According to r2SCAN+rVV10, amorphous Ge17Sb8Te75 (remark: a learned potential made the glass) has a vibrational entropy at 300 K of 5.93 k_B per atom and a ZPVE of 18.3 meV/atom.

At the r2SCAN+rVV10 level, amorphous Sb49Te29Se22 (remark: a learned potential made the glass) shows a vibrational entropy at 300 K of 5.83 k_B per atom and a ZPVE of 18.5 meV/atom.

At the r²SCAN level, amorphous Ni57W43 (remark: a learned potential made the glass; some cells are partly ordered) shows a vibrational entropy at 300 K of 3.99 k_B per atom and a ZPVE of 32.4 meV/atom.

According to r²SCAN, amorphous Fe51Co34Zr15 (remark: a learned potential made the glass) has a vibrational entropy at 300 K of 3.72 k_B per atom and a ZPVE of 34.5 meV/atom.

According to r2SCAN+rVV10, amorphous Ge8Se52Te40 (remark: a learned potential made the glass) has a vibrational entropy at 300 K of 5.60 k_B per atom and a ZPVE of 21.6 meV/atom.

According to r2SCAN+rVV10, amorphous 80HfO2–8.1Y2O3–11.9SiO2 (mol%) (remark: a learned potential made the glass) has a vibrational entropy at 300 K of 2.38 k_B per atom and a ZPVE of 70.6 meV/atom.

According to r2SCAN+rVV10, amorphous 56ZrO2–44TiO2 (mol%) (remark: a learned potential made the glass) has a vibrational entropy at 300 K of 2.13 k_B per atom and a ZPVE of 71.6 meV/atom.

At the r2SCAN+rVV10 level, amorphous 88.3ZnO–11.7In2O3 (mol%) (remark: a learned potential made the glass) shows a vibrational entropy at 300 K of 2.84 k_B per atom and a ZPVE of 57.3 meV/atom.

At the r2SCAN+rVV10 level, amorphous Si oxynitride with 42% N (remark: a learned potential made the glass; the cells have voids) shows a vibrational entropy at 300 K of 1.43 k_B per atom and a ZPVE of 108 meV/atom.

At the r2SCAN+rVV10 level, amorphous 54ZnO–26GeO2–20WO3 (mol%) (remark: a learned potential made the glass) shows a vibrational entropy at 300 K of 2.65 k_B per atom and a ZPVE of 69.2 meV/atom.

According to r2SCAN+rVV10, amorphous C65B18N17 (mass density 2.546 g cm⁻³) (remark: a learned potential made the glass) has a vibrational entropy at 300 K of 0.694 k_B per atom and a ZPVE of 157 meV/atom.

According to r2SCAN+rVV10, amorphous C58H42 (mass density 1.477 g cm⁻³) (remark: a learned potential made the glass) has a vibrational entropy at 300 K of 0.820 k_B per atom and a ZPVE of 221 meV/atom.

At the r2SCAN+rVV10 level, amorphous 42.9Al2O3–57.1ZrO2 (mol%) (remark: a learned potential made the glass) shows a vibrational entropy at 300 K of 1.86 k_B per atom and a ZPVE of 81.1 meV/atom.

At the r2SCAN+rVV10 level, amorphous 64.9SiO2–21.6Al2O3–13.5B2O3 (mol%) (remark: a learned potential made the glass) shows a vibrational entropy at 300 K of 1.67 k_B per atom and a ZPVE of 105 meV/atom.

According to r2SCAN+rVV10, amorphous Ga30Ge14As6Te50 (remark: a learned potential made the glass) has a vibrational entropy at 300 K of 5.17 k_B per atom and a ZPVE of 23.2 meV/atom.

At the r2SCAN+rVV10 level, amorphous C54B26Si11N9 at 2.165 g/cm³ (remark: a learned potential made the glass) shows a vibrational entropy at 300 K of 0.980 k_B per atom and a ZPVE of 134 meV/atom.

At the r2SCAN+rVV10 level, amorphous 74.2SiO2–12.4Al2O3–13.5CaO (mol%) (remark: a learned potential made the glass; the cells have voids) shows a vibrational entropy at 300 K of 1.79 k_B per atom and a ZPVE of 97.7 meV/atom.

According to r2SCAN+rVV10, amorphous Al0.56Hf0.29La0.15O1.344N0.201 (remark: a learned potential made the glass) has a vibrational entropy at 300 K of 2.10 k_B per atom and a ZPVE of 77.3 meV/atom.

At the r2SCAN+rVV10 level, amorphous 46.8TiO2–16.9Ta2O5–13Y2O3–23.4ZrO2 (mol%) (remark: a learned potential made the glass) shows a vibrational entropy at 300 K of 2.26 k_B per atom and a ZPVE of 70.7 meV/atom.

According to r2SCAN+rVV10, amorphous Ge34Se66 (remark: a learned potential made the glass) has a vibrational entropy at 300 K of 4.76 k_B per atom and a ZPVE of 28.7 meV/atom.

According to r2SCAN+rVV10, amorphous 57.5Ta2O5–29.9TiO2–12.6ZrO2 (mol%) (remark: a learned potential made the glass) has a vibrational entropy at 300 K of 2.36 k_B per atom and a ZPVE of 72.3 meV/atom.

According to r2SCAN+rVV10, amorphous Sn46In27Al16Zn11 oxide (remark: a learned potential made the glass) has a vibrational entropy at 300 K of 2.38 k_B per atom and a ZPVE of 69.0 meV/atom.

At the r2SCAN+rVV10 level, amorphous 81HfO2–19Ta2O5 (mol%) (remark: a learned potential made the glass) shows a vibrational entropy at 300 K of 2.41 k_B per atom and a ZPVE of 69.6 meV/atom.

According to r2SCAN+rVV10, amorphous Sn51Ga39Zn10 oxide (remark: a learned potential made the glass) has a vibrational entropy at 300 K of 2.35 k_B per atom and a ZPVE of 69.1 meV/atom.

At the r2SCAN+rVV10 level, amorphous In64Sn24Ga12 oxide (remark: a learned potential made the glass) shows a vibrational entropy at 300 K of 2.57 k_B per atom and a ZPVE of 63.6 meV/atom.

According to r²SCAN, amorphous Co44Fe20Si19B17 (remark: a learned potential made the glass) has a vibrational entropy at 300 K of 2.84 k_B per atom and a ZPVE of 52.1 meV/atom.

According to r2SCAN+rVV10, amorphous C80H20 at 2.340 g/cm³ (remark: a learned potential made the glass) has a vibrational entropy at 300 K of 0.568 k_B per atom and a ZPVE of 196 meV/atom.

According to r2SCAN+rVV10, amorphous 52HfO2–19SrO–18SiO2–11ZrO2 (mol%) (remark: a learned potential made the glass) has a vibrational entropy at 300 K of 2.44 k_B per atom and a ZPVE of 71.4 meV/atom.

At the r2SCAN+rVV10 level, amorphous As31Se69 (remark: a learned potential made the glass) shows a vibrational entropy at 300 K of 5.14 k_B per atom and a ZPVE of 25.6 meV/atom.

At the r2SCAN+rVV10 level, amorphous Si0.53Ba0.31B0.16O0.839N0.514 (remark: a learned potential made the glass) shows a vibrational entropy at 300 K of 2.14 k_B per atom and a ZPVE of 93.7 meV/atom.

At the r²SCAN level, amorphous Co71P17Nb12 (remark: a learned potential made the glass) shows a vibrational entropy at 300 K of 3.48 k_B per atom and a ZPVE of 39.0 meV/atom.

At the r2SCAN+rVV10 level, amorphous 71.6In2O3–11.9Al2O3–16.5MgO (mol%) (remark: a learned potential made the glass) shows a vibrational entropy at 300 K of 2.51 k_B per atom and a ZPVE of 64.6 meV/atom.